r2SCAN+rVV10 gives YAlN2 (P3m1) a net moment m per formula unit of 0.00 μB. DFT-r2SCAN gives Ca2Hg3CdO6 (C2/m) a net moment m per formula unit of 0.00 μB. DFT-HSE06 gives CdSb₂O₆ (P3̄1m) a net moment m per formula unit of 0.00 μB. DFT-r2SCAN gives BeO (Pm3̄n) a net moment m per formula unit of 0.00 μB. DFT-r2SCAN predicts that YB₃C (P4/mbm) has a net moment m per formula unit of 0.00 μB. DFT-r2SCAN predicts that Ga₁₅CuSi₁₆O₄₈ (Cm) has a net moment m per formula unit of 2.00 μB. r2SCAN+rVV10 predicts that VAgCs₂S₄ (Fddd) has a net moment m per formula unit of 0.00 μB. DFT-r2SCAN predicts that NaZnSO₄F (C2/c) has a net moment m per formula unit of 0.00 μB. DFT-HSE06 predicts that Mg4Ni3O8 (I4/mmm) has a net moment m per formula unit of 0.00 μB. DFT (LDA) predicts that FeTe (P6₃/mmc) (remark: other calculations of this phase find no net moment) has a net moment m per formula unit of 1.11 μB. vdW-DF3-opt2 gives W₁₈RuS₃₅ (P3m1) (remark: the magnetic order is undecided) a net moment m per formula unit of 2.00 μB. DFT-r2SCAN gives SrBr₂ (Pbca) a net moment m per formula unit of 0.00 μB. DFT-PBE gives CaLi₂GeO₄ (Pmn2₁) a net moment m per formula unit of 0.00 μB. r2SCAN+U gives Cr₂BaRb₂O₈ (R3̄m) a net moment m per formula unit of 0.00 μB. DFT-PBE gives Zn₃Y (Pnma) a net moment m per formula unit of 0.00 μB. r2SCANh gives PtSr₅Se₄ (R3̄m) a net moment m per formula unit of 0.00 μB. DFT-r2SCAN gives FeCoLi₂O₄ (P2/m) a net moment m per formula unit of 0.00 μB. DFT-PBE predicts that PtMnAs (F4̄3m) has a net moment m per formula unit of 4.01 μB. DFT-r2SCAN predicts that Ir₃RuNi (P2₁/m) has a net moment m per formula unit of 1.38 μB. r2SCAN+rVV10 predicts that Cs₂TeO₃ (P321) has a net moment m per formula unit of 0.00 μB. DFT-r2SCAN predicts that Nb₃NaS₆ (P3̄1m) (remark: the magnetic order is undecided) has a net moment m per formula unit of 0.25 μB. r2SCAN+rVV10 predicts that CaSb₂S₄ (R3̄m) has a net moment m per formula unit of 0.00 μB. DFT-r2SCAN predicts that Al₂Hg₂Ni₃ (I4/mmm) has a net moment m per formula unit of 0.00 μB. DFT-r2SCAN gives Cr₅NiS₈ (P2/m) a net moment m per formula unit of 14.0 μB. DFT-r2SCAN gives Tb3GaO6 (Cmc21) (remark: 4f moments left out) a net moment m per formula unit of 0.00 μB. optB86b-vdW predicts that CoNi3B2 (Fmm2) (remark: other calculations of this phase find no net moment) has a net moment m per formula unit of 0.75 μB. DFT-r2SCAN predicts that Sr3AlHfTaO9 (P3c1) has a net moment m per formula unit of 0.00 μB. r2SCAN+rVV10 predicts that Ir₃ThB₂ (P6/mmm) has a net moment m per formula unit of 0.21 μB. r2SCAN+U predicts that Sr7Cu24PdO32 (Cmm2) has a net moment m per formula unit of 0.00 μB. DFT-HSE06 predicts that Zn2Hf3Ta2O13 (P-1) has a net moment m per formula unit of 0.00 μB. DFT-HSE06 predicts that Zn₂Ni₆Pt (C2/m) (remark: another spin order may be lower) has a net moment m per formula unit of 4.43 μB. HSEsol predicts that Al₂Co₃Ti₂ (R3m) (remark: another spin order may be lower) has a net moment m per formula unit of 6.07 μB.